| compound | space group | method | result |
|---|---|---|---|
| intermetallic YMg<sub>7</sub> | No. 139 | r2SCAN | energy above hull 10 meV/atom; cohesive energy 2.05 eV/atom; states at Fermi level 0.48 per eV per atom; unenhanced Sommerfeld coefficient 9.04 mJ/(mol K²); density 2.24 g/cm³ |
| intermetallic LiYb<sub>2</sub>Pt<sub>2</sub> | No. 71 | r2SCAN | energy above hull 0.0 meV/atom; cohesive energy 4.41 eV/atom; states at Fermi level 1.72 per eV per atom; unenhanced Sommerfeld coefficient 20.30 mJ/(mol K²); density 12.27 g/cm³; formation energy with spin-orbit coupling -1.013 eV/atom |
| YNiGa | Pnma | r2SCAN | energy above hull 0.0 meV/atom; cohesive energy 4.53 eV/atom; states at Fermi level 0.60 per eV per atom; unenhanced Sommerfeld coefficient 4.23 mJ/(mol K²); density 6.75 g/cm³ |
| BaSn<sub>2</sub>Te<sub>3</sub> (barium tin telluride) | No. 164 | r2SCAN+rVV10 | isochoric heat capacity (50 K) 100.2 J/(mol K); isochoric heat capacity (100 K) 133.8 J/(mol K); isochoric heat capacity (200 K) 145.2 J/(mol K); isochoric heat capacity (298 K) 147.6 J/(mol K); isochoric heat capacity (600 K) 149.4 J/(mol K); isochoric heat capacity (1000 K) 149.4 J/(mol K) |